[DFT-r2SCAN] SrAc2PtO6 (P21/c): nearest neighbours (Pt–O) = 2.03 Å, nearest neighbours (Sr–O) = 2.39 Å, nearest neighbours (Ac–O) = 2.50 Å